CaLaNi8C2 (space group P6/mmm)
functional: r²SCAN
unsigned quadrupole coupling constant (QCC) of La: 47.6 MHz
max. NQR freq. (La): 10.2 MHz
zz component of the C electric-field-gradient tensor in its principal axis system: 0.04 ×10²¹ V/m²
electric field gradient asymmetry η at the carbon nucleus: 0.00

Rb2CuTaSe4 (space group Fddd), Co incorporated on the Ta sublattice (Co_Ta), in the growth regime where the defect forms most readily
functional: r²SCAN+rVV10 with HSE06 band edges
remark: further charges may be stable
E_f(q = +1, E_F = E_VBM): 0.91 eV
E_f(q = 0, E_F = E_VBM): 1.13 eV
E_f(q = -1, E_F = E_VBM): 2.43 eV
E_f(q = -2, E_F = E_VBM): 4.74 eV
E_f(q = -3, E_F = E_VBM): 7.95 eV

TlSe-type indium monotelluride(1 1 0)
functional: r²SCAN+rVV10
surface formation energy: 0.29 J m⁻²

RbBaBiF6 (space group P-6)
functional: r²SCAN+U
volumetric mass density: 6.14 g cm⁻³
energy above the lowest-energy combination of other phases: 19 meV atom⁻¹